Calculated properties

palladium(001)/sodium fluoride (110) (rock salt structure) interface / r2SCAN+rVV10 with HSE06 band edges / n-type barrier height 3.87 eV
bismuth in contact with cadmium selenide (0001̄) / r2SCAN with HSE06 band edges (remark: this method failed a lab check: a barrier's change between two contacts on one III–V crystal; this method failed a lab check: a barrier's change between two nitrides or other such compounds on Si or Ge) / n-type barrier height 0.290 eV / p-type barrier height 1.13 eV
bismuth in contact with gallium nitride (101̄0) / r2SCAN with HSE06 band edges (remark: this method failed its lab check) / n-type barrier height 1.17 eV / p-type barrier height 1.98 eV
gallium(010)/BaO-terminated barium titanate (001) (cubic perovskite structure) interface / r2SCAN+rVV10 with HSE06 band edges / n-type barrier height 1.41 eV
Cmcm Nb₂B₃(010)/Pnma magnesium tetraboride (101) stack / r2SCAN+rVV10 with HSE06 band edges (remark: this method failed a lab check: a barrier's change between two metals on one substrate) / n-type barrier height 0.49 eV / p-type barrier height 0.18 eV
titanium diboride in contact with zinc oxide (101̄0) / r2SCAN with HSE06 band edges (remark: this method failed its lab check) / n-type barrier height 0.00 eV / p-type barrier height 2.50 eV
Mo3Ga on InP(110) / r2SCAN with HSE06 band edges (remark: this method failed its lab check) / n-type barrier height 0.42 eV / p-type barrier height 0.91 eV
yttrium dihydride in contact with 3C-SiC(001) / r2SCAN with HSE06 band edges (remark: this method failed its lab check) / n-type barrier height 0.46 eV / p-type barrier height 1.77 eV